HSE06 run on BaSnF₆ [Fm-3m], +1.6% biaxial strain in the (001) plane, other dimensions held finished: lowest optical phonon at the zone centre (negative if imaginary) = 42.53 cm⁻¹
PBEsol run on CuCoS₂, (11-20) slab, about 12 Å thick (on the ordered crystal's own axes) finished: electron affinity = 5.29 eV
r²SCAN+rVV10 shifted to the HSE06 gap run on Cu₂SiTe₃ [Fdd2] finished: calculated onset above band gap = 0.13 eV, onset of direct absorption at 10 per μm = 1.53 eV, direct absorption at 589 nm = 20 per μm, efficiency of an ideal solar cell 0.5 μm thick by direct absorption = 25.0 %
DD-RSH-CAM run on ZrP₂O₆Cl₂ [P-3m1] finished: calculated smallest direct gap = 7.699 eV
r2SCAN run on Cs₁₂Ag₅BiAuTa₅Te₂₀Se₄ [C2] finished: net moment = 0.00 μB per atom
HSE06 run on Bi2Si3O9 [P63/m] finished: static permittivity = 8.9
r²SCAN+rVV10 run on Sr₄BiO₇ [P2₁] (remark: with spin-orbit coupling) finished: energy above competing phases = 51 meV/atom
PET-OMat-S (machine-learned potential) run on Mo₂FePt₉ [P4/mmm], on the lattice of Cr2FePt9 finished: shear modulus (Hill average) = 99.24 GPa, Young's modulus (Hill average) = 260.6 GPa, elastic constant C11 = 319.3 GPa, elastic constant C12 = 185.7 GPa, elastic constant C13 = 187.7 GPa, elastic constant C33 = 327.3 GPa